DFT results

1. GaGdO$_{2}$ (space group P2$_{1}$, monoclinic): r2SCAN unit-cell volume 1192 Å³, number of formula units Z 20
2. GaLa$_{2}$MgN (space group P4/mmm, tetragonal): r2SCAN+D3(BJ)-ATM+SOC volume of the unit cell (Z = 1) 112.5 Å³
3. NiAuSn2Bi4 (space group R-3m): r2SCAN+rVV10 unit cell volume (hexagonal axes, 24 atoms) 631.2 Å³, volume per atom 26.30 Å³
4. Mg2PtLi (space group P63/mmc): PET-OMAD-S (machine-learned potential) unit cell volume 139.5 Å³, number of atoms in the cell 8
5. Sc2NS (space group R3m): r2SCAN unit cell volume (hexagonal axes) 173.1 Å³, number of formula units Z 3
6. CrZn2Te3 (space group Imm2): PBE unit cell volume (12 atoms) 358.5 Å³
7. KRbNaAs (space group F-43m, cubic): r2SCAN unit-cell volume 538.7 Å³, number of atoms in the cell 16
8. CuAl2-type CrSb2 (space group I4/mcm): MACE-MPA-0 (machine-learned potential) cell volume V 251.5 Å³, number of atoms in the cell 12
9. FeIr2Rh (space group I-4m2): LDA (remark: doubtful) unit cell volume (8 atoms) 103.4 Å³, volume per atom 12.92 Å³
10. Ni$_{6}$BSn$_{2}$ (space group Fm-3m, cubic): r2SCAN unit cell volume 430.4 Å³, number of atoms in the cell 36
11. AgGdO$_{2}$ (space group R-3m, rhombohedral): HSE06 cell volume V (hexagonal axes) 208.1 Å³, number of formula units Z 3, volume per atom 17.34 Å³
12. ZnSrOSe (space group R3m, rhombohedral): r2SCAN+rVV10 unit cell volume (hexagonal axes) 246.6 Å³, number of atoms in the cell 12
13. GaGe$_{2}$ (space group P4$_{2}$/ncm, tetragonal): r2SCAN conventional cell volume 279.4 Å³, number of atoms in the cell 12
14. Al$_{5}$InSb$_{6}$ (space group Pmm2, orthorhombic): PET-MAD-S 1.6 (machine-learned potential) unit cell volume (12 atoms) 364.4 Å³, volume per atom 30.37 Å³
15. Hg$_{6}$Cs$_{2}$S$_{7}$ (space group P4$_{2}$nm, tetragonal): vdW-DF2 volume of the unit cell (30 atoms) 948.6 Å³
16. VNbB$_{2}$ (space group Cmcm, orthorhombic): r2SCAN volume of the conventional unit cell 163.5 Å³, number of formula units Z 4